Within LDA, ZnCdS2 (space group P4/mmm) is found to have a volume of the conventional unit cell of 69.44 Å³ and a number of formula units Z of 1.
SbNS2F6 (space group C2/m) was studied in r²SCAN+D4, where its volume of the conventional unit cell equals 349.6 Å³ and its number of formula units Z equals 2.
Within r²SCAN+rVV10, Sr3GaBi (space group C2/m) is found to have a volume of the conventional unit cell of 740.4 Å³ and a number of atoms in the cell of 20.
Al3GaP2Sb2 (space group C2) was studied in r²SCAN, where its volume of the conventional unit cell equals 391.4 Å³ and its number of formula units Z equals 2.
Li5BiS4 (space group P2/c) was studied in r²SCAN+rVV10, where its volume of the conventional unit cell (Z = 2) equals 357.4 Å³.
Within optB88-vdW, Tl4Ta2S11 (space group P-1) is found to have a volume of the conventional unit cell (Z = 2) of 892.2 Å³.
Within r²SCAN, MoPt2Au2 (space group P-3m1) is found to have a volume of the conventional unit cell of 81.22 Å³, a number of formula units Z of 1 and a volume per atom of 16.24 Å³.
PdIn5S8 (space group F-43m) was studied in r²SCAN, where its volume of the conventional unit cell equals 1261 Å³ and its number of formula units Z equals 4.
Within SevenNet-0 (machine-learned potential), Ge3Se4O2 (space group P1) is found to have a volume of the conventional unit cell (Z = 1) of 222.7 Å³.
Within r²SCAN, LaLuCN2O2 (space group P3m1) is found to have a volume of the conventional unit cell (Z = 1) of 104.3 Å³.
Rb2LaScS4 (space group P2/m) was studied in MACE-MPA-0 (machine-learned potential), where its volume of the conventional unit cell equals 223.9 Å³, its number of formula units Z equals 1 and its volume per atom equals 27.99 Å³.
Mg2TeS (space group Pna2_1) was studied in r²SCAN+rVV10, where its volume of the conventional unit cell equals 437.8 Å³ and its number of formula units Z equals 4.
Within r²SCAN, BaCa (space group Pm-3m) is found to have a volume of the conventional unit cell of 109.3 Å³ and a number of atoms in the cell of 2.
Within r²SCAN+U, FrEu2Cr2F11 (space group I4/mmm) is found to have a volume of the conventional unit cell (32 atoms) of 511.4 Å³.
Within LDA, TiPt3Au2 (space group Cmmm) is found to have a volume of the conventional unit cell of 183.0 Å³, a number of atoms in the cell of 12 and a volume per atom of 15.25 Å³.
Within GGA-PBEsol, Sn2GeSi9 (space group P3m1) is found to have a volume of the conventional unit cell (12 atoms) of 267.3 Å³.
Within HSE12s, SrCr2Sb2 (space group P-3m1) is found to have a volume of the conventional unit cell of 143.0 Å³ and a number of atoms in the cell of 5.
Within MACE-MPA-0 (machine-learned potential), GaAl2Sb3 (space group Cm) is found to have a volume of the conventional unit cell of 716.9 Å³ and a number of atoms in the cell of 24.
Within r²SCAN, AlSiSb (space group P-3m1) is found to have a volume of the conventional unit cell (Z = 2) of 159.1 Å³.
Within r²SCAN, PbCd2SeTe2 (space group Cm) is found to have a volume of the conventional unit cell of 436.5 Å³ and a number of formula units Z of 2.
SnSeS (space group Pc) was studied in r²SCAN+D3(BJ), where its volume of the conventional unit cell equals 353.5 Å³ and its number of atoms in the cell equals 12.
Rb2LaF5 (space group Pnma) was studied in PBE0, where its volume of the conventional unit cell equals 632.6 Å³ and its number of formula units Z equals 4.
Within r²SCAN, Mn5Te6 (space group R-3) (remark: doubtful: it relaxed to a cell whose proportions differ from the given one's by over 8%) is found to have a volume of the conventional unit cell (hexagonal axes, Z = 3) of 864.2 Å³ and a volume per atom of 26.19 Å³.
Ga4N3P (space group P3m1) was studied in GFN1-xTB (tight binding), where its volume of the conventional unit cell (Z = 1) equals 124.5 Å³ and its volume per atom equals 15.56 Å³.